{"formula": "sulvanite-type copper tantalum sulfide", "xc": "PET-OMAD-S (machine-learned potential)", "conventional cell volume (8 atoms) [Å³]": 160.4}
{"formula": "trigonal In8Te3Se3S2", "sg": "P3m1, #156", "xc": "PBE+D3(BJ)", "volume of the conventional unit cell [Å³]": 492.5, "number of formula units Z": 1}
{"formula": "tetragonal TaZrC2", "sg": "P4/mmm, #123", "xc": "MACE-MPA-0 (machine-learned potential)", "unit cell volume (Z = 1) [Å³]": 48.20}
{"formula": "orthorhombic ScY3S6", "sg": "Pnnm, #58", "xc": "r2SCAN", "unit cell volume (40 atoms) [Å³]": 841.2}